Formula, Symmetry, Method, Result, experiment
thorium ruthenium boride ThRu₃B₂, P6/mmm, r2SCAN+rVV10, mass density 11.50 g/cm3; decomposition energy (negative if stable) 12 meV/atom; energy of cohesion 7.06 eV/atom; DOS at EF 0.64 per eV per atom, -
V (vanadium metal), Im-3m, GGA-PBE, mass density 6.29 g/cm3; decomposition energy (negative if stable) 0 meV/atom; energy of cohesion 5.38 eV/atom; DOS at EF 1.80 per eV per atom, "density = 6110 kg/m³ (bcc, 292 K), cohesive energy = 5.31 eV per atom (tabulated as surface binding energy, taken equal to cohesive energy)"
CdMgSSe, P3m1, GGA-PBEsol, mass density 4.050 g/cm3; average nearest-neighbor distance 2.497 Å; lattice parameter a 4.173 Å; unit-cell parameter c 6.737 Å; mean bond length between the Mg site and its 4 nearest neighbours 2.526 Å, -
iron aluminum oxide FeAlO₃, R32, r2SCAN+U, mass density 4.65 g/cm3; decomposition energy (negative if stable) 39 meV/atom, -
mercury cadmium oxide Hg₄CdO₅, C2, r2SCAN+rVV10, mass density 10.70 g/cm3; decomposition energy (negative if stable) 10 meV/atom, -
lithium lanthanum tin telluride LiLaSnTe, P4/nmm, GGA-PBE, mass density 5.98 g/cm3; decomposition energy (negative if stable) 46 meV/atom; energy of cohesion 3.86 eV/atom; DOS at EF 0.22 per eV per atom, -
copper scandium sulfide CuScS₂, P3m1, r²SCAN, mass density 3.96 g/cm3; energy of cohesion 4.95 eV/atom, -
gallium thorium nitride GaThN, Cmcm, r2SCAN+rVV10, mass density 8.50 g/cm3; energy of cohesion 6.03 eV/atom; DOS at EF 0.243 per eV per atom, -